First-principles data

orthorhombic CeScPaO₆ (space group Cmcm, #63) / r²SCAN+U / cell volume per atom 12.4 Å³ per atom
BaB2S4 (space group P4/nbm), temperature: 300 / Boltzmann equation in r²SCAN / r2SCAN BTE lattice thermal conductivity at 300 K, averaged over x, y and z 8.33 W/m·K / κ_lat along the lowest-conductivity axis (T = 300 K, r²SCAN) 3.13 W/m·K / r2SCAN anisotropy ratio (max/min) of the lattice thermal conductivity κL at 300 K 6.0 / mean phonon Γ/ω (r2SCAN, 300 K) 1.6 % / fraction of the phonon thermal conductivity carried by interband tunneling at 300 K (r2SCAN BTE) 2 %
rhombohedral TlCdAsTe₃ (space group R3m, #160) / DFT (r2SCAN) / mass per unit volume 6.53 g/cc / E_compound − E_competing phases 66 meV per atom / cohesive energy (E_coh) 2.36 eV per atom
AcBC2N2 (space group C2/c) / DFT (PBEsol) / mass per unit volume 5.55 g/cc
trigonal SrZn₂P₂ (space group P-3m1, #164), carriers: both / a thermal average over PBEsol's bands (fitted to HSE06's) / conduction-band conductivity mass m*σ based on HSE06 band energies 0.342 m_0
orthorhombic Zn₂BeSe₃ (space group Imm2, #44) / a calculation of effective masses (r²SCAN on HSE06's structure, without spin-orbit coupling) / average hole effective mass (r2SCAN) 0.52 m_0 / conduction-band density of states effective mass 0.17 m_0 / electron effective mass in the lightest direction 0.17 m_0 / maximum directional electron effective mass 0.18 m_0 / energy separation to the next conduction band at the CBM 1.57 eV / hole DOS mass 0.85 m_0
cubic Tl₄Al₃Si₃O₁₂Cl (space group P-43n, #218) / DFT (r2SCAN) / mass per unit volume 4.87 g/cc / E_compound − E_competing phases 30 meV per atom / cohesive energy (E_coh) 5.53 eV per atom
tetragonal cesium uranate (space group I4/mmm, #139), temperature: 300 / Boltzmann equation in PET-OMat, on a structure that the potential relaxed and DFT didn't / orientationally averaged κph at T = 300 K from the BTE with MLIP force constants 3.14 W/m·K / κph at 300 K along the most thermally conductive direction, from the BTE using a machine learning potential (MLP) 4.31 W/m·K / lattice thermal conductivity along the least conductive direction at 300 K (BTE, machine-learned potential) 0.81 W/m·K / ratio of maximum to minimum directional lattice thermal conductivity at 300 K from the Boltzmann transport equation with a machine learning interatomic potential 5.33 / MLIP-BTE average κ_lat at 300 K with no isotope scattering 3.15 W/m·K / phonon ⟨Γ/ω⟩ at 300 K (MLIP, BTE) 3.3 %